Calculated properties

calcium zinc silicide Ca3Zn4Si2 [C2/m] by r²SCAN => volume of the unit cell (18 atoms) 378.2 Å³
Ta4Fe2NiPtSn4 [I-4] by GGA-PBEsol => volume of the unit cell 429.9 Å³, number of formula units Z 2, volume per atom 17.91 Å³
indium gallium sulfide InGaS3 [P3c1] by r²SCAN+rVV10 => volume of the unit cell 1596 Å³, number of atoms in the cell 70
stannite CuZn2GaSe4 by r²SCAN+rVV10 => volume of the unit cell (Z = 2) 352.0 Å³, volume per atom 22.00 Å³
intermetallic MoCoGa [F-43m] by r²SCAN+rVV10 => volume of the unit cell (Z = 4) 172.4 Å³, volume per atom 14.37 Å³
K2NiF4-type Ca2SiO4 [I4/mmm] by PBE0 => volume of the unit cell 147.8 Å³, number of formula units Z 2
calcium silicide Ca5Si3 [I4/mcm] by GGA-PBE => volume of the unit cell 863.2 Å³, number of formula units Z 4
Zn4Se3Te [I-42m] by HSE06 => volume of the unit cell 392.1 Å³, number of formula units Z 2, volume per atom 24.50 Å³
rhodium gallium germanide Rh2Ga2Ge [P-3m1] by r²SCAN => volume of the unit cell 77.49 Å³, number of atoms in the cell 5
intermetallic ScAuAl [P-62c] by r²SCAN+rVV10 => volume of the unit cell 328.0 Å³, number of formula units Z 6, volume per atom 18.22 Å³
tantalum hafnium titanium silicide Ta3HfTi4Si8 [Pmm2] by GGA-PBE => volume of the unit cell 250.9 Å³, number of formula units Z 1, volume per atom 15.68 Å³
Bi2Te3 [P-3m1] by r²SCAN+D4 => volume of the unit cell (Z = 1) 180.0 Å³
intermetallic Fe2MoMn [Immm] by r²SCAN (remark: doubtful) => volume of the unit cell 99.96 Å³, number of formula units Z 2
lead palladium sulfide PbPdS2 [Imma] by GGA-PBEsol => volume of the unit cell (Z = 4) 343.0 Å³
Mo1 O9 Te2 [P-3m1] by GGA-PBEsol => volume of the unit cell 162.3 Å³, number of atoms in the cell 12, volume per atom 13.53 Å³
S1 Se2 Y2 [Immm] by r²SCAN+rVV10 => volume of the unit cell 274.5 Å³, number of formula units Z 2
Al1 Cd1 Sb1 Te1 [R3m] by r²SCAN+rVV10 => volume of the unit cell (hexagonal axes) 380.4 Å³, number of atoms in the cell 12
platinum scandium oxide Pt2Sc2O7 [Fd-3m] by r²SCAN => volume of the unit cell 958.3 Å³, number of formula units Z 8
Zn5SSe4 [R3m] by r²SCAN => volume of the unit cell (hexagonal axes) 662.5 Å³, number of atoms in the cell 30, volume per atom 22.08 Å³
intermetallic Hf3Fe [P4/mmm] by GGA-PBEsol => volume of the unit cell 71.98 Å³, number of atoms in the cell 4
intermetallic Co5Pt4Ni [P3m1] by GGA-PBEsol => volume of the unit cell 126.2 Å³, number of atoms in the cell 10
cotunnite-type BaCl2 by r²SCAN => volume of the unit cell 355.7 Å³, number of formula units Z 4, volume per atom 29.64 Å³
C1 Ge1 Si2 [R3m] by r²SCAN => volume of the unit cell (hexagonal axes) 182.4 Å³, number of atoms in the cell 12
Ni2Ge [P63/mmc] by WC => volume of the unit cell 68.77 Å³, number of atoms in the cell 6